Computed values

LaFeC2 [Cc, No. 9] by HSE (remark: other calculations of this phase find no net moment) -> magnetic moment per formula unit 1.49 μB
RbY7Te20 [Cmcm] by r2SCAN+rVV10 -> total magnetic moment 0.00 μB/formula unit
SrSbH [P4/nmm, No. 129] by GGA-PBEsol -> magnetic moment 0.00 μB per formula unit
Pt5NiAs [P4/mmm, No. 123] by optB88-vdW -> total magnetic moment 0.00 μB per formula unit
Ca2RhPtP2 [Pmc21, No. 26] by r²SCAN -> total magnetic moment 0.00 μB per formula unit
NiRu2Te6 [P-3, No. 147] by r²SCAN -> net moment 0.02 μB/formula unit
Co2MnFe2SnO8 [C2/m, No. 12] by r2SCAN+U -> total magnetic moment 9.00 μB per formula unit
FeNbO3F [P21/m] by r2SCAN+U -> net magnetic moment 0.00 μB/formula unit
Rh3Pb3Bi4 [I4/mcm, No. 140] by r2SCAN+rVV10 -> net magnetic moment 0.00 μB/formula unit
Mg2Rh5GeB2 [P4/mbm, No. 127] by r²SCAN -> magnetic moment 0.00 μB/formula unit
Li2LuBiTe4 [P2/m, No. 10] by r2SCAN+rVV10 -> net moment 0.00 μB per formula unit
Na2Mn2PdO6 [C2/m, No. 12] by r2SCAN+U -> magnetic moment per formula unit 0.00 μB
CuScF6 [P21/c, No. 14] by GGA-PBE -> magnetic moment 0.00 μB per formula unit
Au2Hf2O5 [P21/c] by r²SCAN -> net magnetic moment 0.00 μB per formula unit
Tl2TiFCl4 [P4/mmm, No. 123] by HSE (remark: another spin order may be lower) -> total spin moment per formula unit 1.00 μB
BeF2 [P41212, No. 92] by r2SCAN+rVV10 -> total spin moment 0.00 μB per formula unit
Mg2SnSe4 [I-4] by r2SCAN+rVV10 -> magnetic moment per formula unit 0.00 μB
hexagonal BiPO4 [P3121, No. 152] by r²SCAN -> net magnetic moment per formula unit 0.00 μB
BaLaNiO4 [I4mm] by r2SCAN+U -> net moment per formula unit 1.00 μB
BaSrNiO4 [Cmcm, No. 63] by r²SCAN (remark: doubtful: the cells may be in different spin or electronic states, so their differences needn't come from the stated change) -> total spin moment 0.02 μB/formula unit
Co2TeO3Cl2 [P21/m] by rVV10 (remark: doubtful: it relaxed to a cell whose proportions differ from the given one's by over 8%; other calculations of this phase find no net moment) -> net magnetic moment per formula unit 6.0 μB
LiLaMn2O6 [Pmc21, No. 26] by PBE+U (remark: other calculations of this phase find no net moment) -> total spin moment per formula unit 6.0 μB
KCuNiF6 [P2/m] by r2SCAN+U -> total spin moment 0.00 μB per formula unit
VFeBC [Cmcm, No. 63] by r²SCAN -> net magnetic moment 1.49 μB per formula unit
GeAsH3Br4 [P1, No. 1] by r2SCAN+D4 -> net magnetic moment per formula unit 0.00 μB
CrTi2HfN4 [Cm, No. 8] by HSE (remark: doubtful; another spin order may be lower) -> magnetic moment per formula unit 0.97 μB
Ba3WO6 [P21/c, No. 14] by r2SCANh -> total magnetic moment 0.00 μB per formula unit
Cu4O(SeO3)3 [P-1, No. 2] by r²SCAN -> magnetic moment 0.00 μB/formula unit
Na2Hg2SnSb [P-6m2, No. 187] by r²SCAN -> total spin moment per formula unit 0.00 μB
novgorodovaite (Ca2(C2O4)Cl2·2H2O) by r²SCAN -> magnetic moment per formula unit 0.00 μB
MnCuAs [Pnma, No. 62] by r²SCAN -> magnetic moment 0.00 μB/formula unit
Rb3LuGe3O9 [C2221, No. 20] by r²SCAN -> net magnetic moment per formula unit 0.00 μB